Calculated properties

[DFT-r2SCAN] orthorhombic Pt₄AgZn₈ in Pmm2: DOS at the Fermi level (SOC included) = 0.24 per eV per atom
[DFT-r2SCAN] LaCoSi in P21/c: nearest-neighbour bond length d(Co–Si) = 2.24 Å, nearest-neighbour bond length d(La–Co) = 2.69 Å
[r2SCAN+rVV10] (NO2)OsF6 in Cmmm: occupation n_5d per Os atom = 4.9, normalized first moment of the occupied Os 5d projected density of states about the VBM = -4.32 eV, occupation n_2p per N atom = 2.2, normalized first moment of the occupied N 2p projected density of states about the VBM = -11.81 eV, occupation n_2p per O atom = 3.5, normalized first moment of the occupied O 2p projected density of states about the VBM = -8.28 eV
[r2SCAN+rVV10] rhombohedral Rb₂PtH₂ in R3̄m: formation energy per atom = -0.33 eV per atom
[DFT-r2SCAN] cubic GaCr₅Se₈ in F4̄3m, at 300 K: phonon frequency below which 50% of the heat is carried = 45 cm⁻¹, phonon frequency below which 90% of the heat is carried = 103 cm⁻¹
[DFT-r2SCAN] tetragonal IrGaAl₄ in I4₁/amd: DOS at the Fermi level (SOC included) = 0.30 per eV per atom
[DFT-r2SCAN] tetragonal LaPd₁₂Bi₃ in P4/mmm: occupation n_5d per La atom = 2.2, centroid of the occupied La 5d PDOS (EF = 0) = -3.15 eV, occupation n_4f per La atom = 0.3, centroid of the occupied La 4f PDOS (EF = 0) = -2.56 eV, occupation n_4d per Pd atom = 9.3, centroid of the occupied Pd 4d PDOS (EF = 0) = -2.86 eV
[GW (G₀W₀@r2SCAN)] Ca2ZrTiSi2O10 in P-1: calculated band gap = 5.80 eV
[r2SCAN + SOC] monoclinic Cu₂CdGeTe₃Se in Cm (remark: The undoped crystal's own electrons and holes change the coefficient by 10 μV/K or more up to 10¹⁹ per cm³ at 300 K, up to 10²⁰ at 600 K and up to 10²⁰ at 900 K, and the second set's often at heavier doping and lower temperature too. Those values, of which some even have their sign reversed, hang on the gap, and on giving electrons and holes the same relaxation time. r2SCAN usually makes a gap too narrow. HSE06 gives these bands a gap of 0.52 eV): Seebeck coefficient along the most conductive principal axis at 300 K without doping = 15 uV/K, Seebeck coefficient along the most conductive principal axis at 600 K without doping = -24 uV/K, Seebeck coefficient along the most conductive principal axis at 900 K without doping = -32 uV/K, undoped Seebeck coefficient along the second-best conducting direction at 300 K = -58 uV/K, undoped Seebeck coefficient along the second-best conducting direction at 600 K = -38 uV/K, undoped Seebeck coefficient along the second-best conducting direction at 900 K = -18 uV/K
[r2SCAN+U+rVV10] TlMgFeCl5 in C2/c: distance to the convex hull = 61 meV atom⁻¹, D_calc = 3.74 g/cm³, formation enthalpy with spin-orbit coupling = -1.492 eV per atom
[r2SCAN+D3] a-S₅₂As₄₈ (remark: a learned potential made the glass): energy of formation = -0.044 eV per atom
[DFT (LDA)] tetragonal AgGa₂Se₄ in I4̄, substitutional Cd on the Ga site (CdGa) (site 2 of 2), 1 in 10 (remark: doubtful: it includes the strain energy of another functional's geometry): substitution energy = 1.08 eV